{"compound": "NiRhCuSb", "space_group": "F-43m", "method": "r²SCAN", "volume of the conventional unit cell [Å³]": 223.2, "number of atoms in the cell": 16, "volume per atom [Å³]": 13.95}
{"compound": "Ga4AlAs5", "space_group": "I-4", "method": "MACE-MPA-0 (machine-learned potential)", "volume of the conventional unit cell [Å³]": 471.6, "number of formula units Z": 2, "volume per atom [Å³]": 23.58}
{"compound": "MnIr4", "space_group": "I4/m", "method": "r²SCAN", "volume of the conventional unit cell (10 atoms) [Å³]": 140.2}
{"compound": "delafossite copper indium oxide", "space_group": "R-3m", "method": "GGA-PBE", "volume of the conventional unit cell (hexagonal axes, 12 atoms) [Å³]": 170.6}
{"compound": "spinel zinc gallate", "space_group": "Fd-3m", "method": "SevenNet-0 (machine-learned potential)", "volume of the conventional unit cell (Z = 8) [Å³]": 605.3}
{"compound": "Tl4CdHgSe4", "space_group": "P2/m", "method": "GGA-PBEsol", "volume of the conventional unit cell [Å³]": 287.7, "number of formula units Z": 1}
{"compound": "CaIn2", "space_group": "P6_3/mmc", "method": "revTPSS", "volume of the conventional unit cell [Å³]": 157.3, "number of atoms in the cell": 6}
{"compound": "Mg2CuO3", "space_group": "Immm", "method": "MACE-MPA-0 (machine-learned potential)", "volume of the conventional unit cell (12 atoms) [Å³]": 115.6}
{"compound": "BaSrHfZrO6", "space_group": "Pmmm", "method": "GGA-PBEsol", "volume of the conventional unit cell [Å³]": 142.3, "number of formula units Z": 1}
{"compound": "Ta3N2", "space_group": "R-3c", "method": "MACE-MPA-0 (machine-learned potential)", "volume of the conventional unit cell (hexagonal axes) [Å³]": 367.5, "number of atoms in the cell": 30, "volume per atom [Å³]": 12.25}
{"compound": "zinc blende SnGe", "method": "GGA-PBEsol", "volume of the conventional unit cell [Å³]": 228.0, "number of formula units Z": 4, "volume per atom [Å³]": 28.50}
{"compound": "Ba3CuAu3", "space_group": "Imm2", "method": "r²SCAN", "volume of the conventional unit cell [Å³]": 433.3, "number of atoms in the cell": 14}
{"compound": "In2Sb2Se3Te3", "space_group": "Imm2", "method": "r²SCAN", "volume of the conventional unit cell (20 atoms) [Å³]": 569.7}
{"compound": "SiGe", "space_group": "Cm", "method": "PET-MAD-S 1.6 (machine-learned potential)", "volume of the conventional unit cell [Å³]": 256.8, "number of formula units Z": 6}
{"compound": "AlGeTe", "space_group": "R-3m", "method": "r2SCAN+D3(BJ)", "volume of the conventional unit cell (hexagonal axes, 18 atoms) [Å³]": 504.4}
{"compound": "NiAs-type PtSn", "space_group": "P63/mmc", "method": "PET-OMat-S (machine-learned potential)", "volume of the conventional unit cell (4 atoms) [Å³]": 83.20, "volume per atom [Å³]": 20.80}
{"compound": "CeMo2CSi2", "space_group": "P4/mmm", "method": "MACE-MPA-0 (machine-learned potential)", "volume of the conventional unit cell (6 atoms) [Å³]": 96.95}
{"compound": "ZrPt2S4Se2", "space_group": "Cm", "method": "SCAN+rVV10", "volume of the conventional unit cell (Z = 2) [Å³]": 386.4}
{"compound": "Tl2CdZnF6", "space_group": "Fm-3m", "method": "HSE", "volume of the conventional unit cell [Å³]": 634.4, "number of formula units Z": 4}
{"compound": "Ge7SeTe6", "space_group": "R3", "method": "r²SCAN", "volume of the conventional unit cell (hexagonal axes, 42 atoms) [Å³]": 1152, "volume per atom [Å³]": 27.42}
{"compound": "WC-type zirconium monotelluride", "method": "r²SCAN", "volume of the conventional unit cell (Z = 1) [Å³]": 48.52}
{"compound": "BaMgZn2", "space_group": "R3m", "method": "r2SCAN+SOC", "volume of the conventional unit cell (hexagonal axes) [Å³]": 329.4, "number of atoms in the cell": 12}
{"compound": "Ca2Al3Ga5", "space_group": "Amm2", "method": "r²SCAN", "volume of the conventional unit cell [Å³]": 408.7, "number of formula units Z": 2}
{"compound": "boron arsenide", "space_group": "P-6m2", "method": "GFN1-xTB (tight binding)", "volume of the conventional unit cell [Å³]": 69.38, "number of atoms in the cell": 4, "volume per atom [Å³]": 17.35}